Calculated properties

* CdAs2 (I4122), Mn substituting for As, 1 in 16: r2SCAN energy of substitution 1.9 eV
* Sc2Nb3Ge3 (Amm2): r2SCAN g(EF) 0.45 per eV per atom
* YPd3P (I4mm): PBEsol density of states N(E) averaged over approximately EF ± 0.2 eV 0.574 states/eV per atom, G_VRH 48.69 GPa, modulus of elasticity (Hill average) 132.0 GPa, stiffness matrix element C11 185.4 GPa, stiffness matrix element C12 134.6 GPa, stiffness matrix element C13 124.6 GPa
* zirconium diselenide (P-3m1): HSE06+D3 net magnetization 0.0 μB/atom
* Ti3Ta3Ir2 (R32): r2SCAN atomic volume 16 Å³/atom
* zinc metagermanate (R32), on the lattice of NiGeO3: PBEsol computed band gap Eg 1.8 eV
* Mg2VSbO6 (R3), at 300 K: r2SCAN phonon frequency below which 50% of the heat is carried 86 cm-1, phonon frequency below which 90% of the heat is carried 192 cm-1
* La2RhIrAl4 (Amm2): r2SCAN width of the energy range where the principal components of Re ε differ in sign 0.00 eV, absorptive part ε2 of the interband dielectric function averaged from 800 to 2500 nm 33
* Sc2Rh4Ir2B (I4/mmm): r2SCAN shear elastic modulus 114 GPa, Young's modulus 295 GPa, Poisson coefficient 0.29, density 11.7 g/cc, K 233 GPa, universal elastic anisotropy (AU) 0.06
* MnNi3Cu4 (C2/m): r2SCAN C11 308 GPa, C12 112 GPa, C13 111 GPa, C22 248 GPa, C23 151 GPa, C33 265 GPa
* CsGdS2(10-14) surface (R-3m), S termination above CsGd, from the bulk band edges: HSE06 surface EA 1.9 eV
* CoAl3 (C2/m): r2SCAN plasma frequency ωp 3.17 eV, r.m.s. Fermi speed 4.75 ×10⁵ m/s, product of electrical resistivity ρ and carrier mean free path λ 24.8 ×10⁻¹⁶ Ω m², smallest intraband plasma frequency 1.79 eV, highest plasma frequency ωp in any direction 4.32 eV, ρλ product along the best axis 14.1 ×10⁻¹⁶ Ω m²
* FeCo8Ir2 (C2/m): r2SCAN average Bader volume of Fe 10.9 Å3, average Bader volume of Co 10.7 Å3, average Bader volume of Ir 16.3 Å3
* GaMoO2 (P2/c): r2SCAN+U density 6.14 g/cc
* TlSbP2Se6 (P21), N on the Se site (N(Se)), site 2a at 0.15 0.41 0.52, in the growth that favours it most: r2SCAN+rVV10 with HSE06 band edges (remark: further charges may be stable) E_form at the VBM (q = +1) 2.94 eV, E_form at the VBM (q = -1) 2.50 eV
* uranium dodecaboride (Fm-3m): r2SCAN net magnetization 0.0 μB/atom
* junction between lead titanate and Sr0.5Pb0.5TiO3 (substrate: SrTiO3(001)): a dielectric-dependent hybrid + SOC VBO (PbTiO3 relative to Sr0.5Pb0.5TiO3) 0.052 eV, computed bandgap of PbTiO3 2.410 eV, computed bandgap of Sr0.5Pb0.5TiO3 2.535 eV
* CaNi2F6 (P-31m), at 300 K: r2SCAN+U κL 7.8 W/m·K, isotopically pure κph 7.9 W/m·K, lattice thermal conductivity including grain-boundary scattering (100 nm grains) 5.6 W/m·K, lattice thermal diffusivity 2.8 mm²/s, constant-volume volumetric heat capacity ρc_v 2.78 MJ/(m³ K), heat-capacity-weighted anharmonic linewidth-to-frequency ratio in percent 1.7
* ScRu3Ga4 (Pmma): r2SCAN absorption cross section per particle volume (C_abs/V) for a small sphere immersed in water, 400 to 700 nm 16 μm²/μm³, absorption cross section per particle volume (C_abs/V) for a small sphere immersed in water, 700 to 1350 nm 5.4 μm²/μm³
* CdI2-type zirconium ditelluride, +1% uniaxial strain along [11-20]: rVV10 atomic volume 32 Å³/atom
* Nd2MoN4 (Fddd): r2SCAN (remark: 4f levels left out) energy above the ground-state hull 0.0 meV per atom, density 6.43 g/cc
* Hf2Zn3In (Fmmm): r2SCAN reflection dip wavelength λ_dip 420 nm, minimum reflectance of the dip 41 %
* Ta2Ni2Sn (Cmmm): r2SCAN-L density of states N(E) averaged over approximately EF ± 0.2 eV 0.672 states/eV per atom
* Ca4BiAsO (I4mm), at 600 K: r2SCAN κL 1.5 W/m·K, isotopically pure κph 1.5 W/m·K, lattice thermal conductivity including grain-boundary scattering (100 nm grains) 1.2 W/m·K, lattice thermal diffusivity 0.92 mm²/s, constant-volume volumetric heat capacity ρc_v 1.63 MJ/(m³ K), heat-capacity-weighted anharmonic linewidth-to-frequency ratio in percent 5.8
* Pd4AuTe (Cmmm): r2SCAN ε′(633 nm) -7.1, absorptive part ε2 of the complex permittivity for 633 nm light 21
* BaLaBi (I4/mmm): r2SCAN+rVV10 (remark: metallic, and in good metals electrons carry most of the heat) bulk-to-shear modulus ratio 1.95, longitudinal wave speed cL 2.85 km/s, shear-wave speed cs 1.57 km/s, mean acoustic wave velocity 1.75 km/s, characteristic Debye temperature Θ 153 K, κL,min 0.29 W/m·K
* paracelsian (barium aluminosilicate), holes: r2SCAN + SOC (remark: The holes are so heavy that they may hop rather than move in bands, which the calculation assumes) S (300 K, doping 1e+18 cm⁻³) 774 μV/K, S (300 K, doping 1e+19 cm⁻³) 575 μV/K, S (300 K, doping 1e+20 cm⁻³) 377 μV/K, S (300 K, doping 1e+21 cm⁻³) 177 μV/K
* NbAgGa2 (P4/mmm): r2SCAN Im ε_inter at ħω = 3 eV 15, Im ε_inter at ħω = 5 eV 13
* SrPtGa2 (Cmcm): r2SCAN CIELAB lightness L* 82, CIELAB red-green coordinate a* -3, CIELAB b* -2, CIELAB chroma 4
* winstanleyite (titanium tellurite): HSE06 (remark: without LO-TO splitting) ω_max(Γ) 893 cm-1
* SrPd4Zn2Al (R-3m): r2SCAN plasma frequency ωp 5.47 eV, r.m.s. Fermi speed 6.57 ×10⁵ m/s, product of electrical resistivity ρ and carrier mean free path λ 12.1 ×10⁻¹⁶ Ω m², smallest intraband plasma frequency 3.96 eV, highest plasma frequency ωp in any direction 6.09 eV, ρλ product along the best axis 9.50 ×10⁻¹⁶ Ω m²
* MgCd(AsO4)F (C2/c): HSE06 computed band gap Eg 4.4 eV